Q: What does r²SCAN+rVV10 give for SrCaS2O8 (space group P-3m1)?
A: The cell volume V is 175.2 Å³ and the number of atoms in the cell is 12.